DFT results

Crystal; Symmetry; Case; Functional; First-shell H bond distance (max.) [Å]; ΔV/V [%]
C6H9N5Pd; P-1; under an applied pressure of 2 GPa; r2SCAN+D3(BJ); 1.091; -8.622